Calculated properties

| Crystal | Space group | Case | Method | net spin moment [μB per atom] |
|---|---|---|---|---|
| TiNiP | Pnma, #62 | - | r²SCAN | 0.0 |
| Ca2Pd2Ag | Immm, #71 | - | r²SCAN | 0.0 |
| MnTiN2 | P2/c | - | r²SCAN | 0.0 |
| BaFe(AsO4)2 | C2, #5 | - | r2SCAN+U | 0.5 |
| Co3NiSi4 | R3 | - | r²SCAN | 0.0 |
| CrMnFeAs | F-43m, #216 | - | r²SCAN | 0.5 |
| Cr3Sb(PO4)6 | P1, #1 | - | r2SCAN+U | 0.1 |
| MnSn(10-10) surface | P6/mmm, #191 | film thickness 12.3 Å | r²SCAN | 1.6 |
| Zr2SiAsSe2 | P-4m2, #115 | - | r²SCAN | 0.0 |
| TaMnCo4 | P3m1, #156 | - | r²SCAN | 1.6 |
| Sr4Zr3O10 | Fmm2 | - | r²SCAN | 0.0 |